At the r2SCAN+rVV10 shifted to the HSE06 gap level, RbFeS₂ (C2/c) shows a theoretical absorption onset relative to the band gap of 0.19 eV, a direct optical absorption onset E_onset at 10 μm⁻¹ of 3.03 eV, an optical absorption coefficient for vertical transitions at a wavelength of 589 nm of 0.00 per μm and an ideal solar cell efficiency for a 0.5 μm thick absorber with direct absorption only of 8.2 %.

According to MGGAC, NaBa₂SbO (P4/mmm) has a theoretical E_g (direct) of 0.499 eV.

At the r2SCAN level, SrYIn₄O₈ (R3m) shows a distance between the nearest indium and oxygen atoms of 2.18 Å, a distance between the nearest yttrium and oxygen atoms of 2.23 Å and a distance between the nearest strontium and oxygen atoms of 2.33 Å.

At the r2SCAN+U+rVV10 shifted to the HSE06 gap level, Cs₃HgMn₂Br₉ (R3m) shows a zero-frequency electronic refractive index of 1.93, a high-frequency dielectric constant ε_∞ of 3.71, a refractive index at 589 nm of 2.01, a long-wavelength birefringence of 0.007, a birefringence (λ = 589 nm) of 0.022 and a direct optical absorption onset E_onset at 1 μm⁻¹ of 2.48 eV.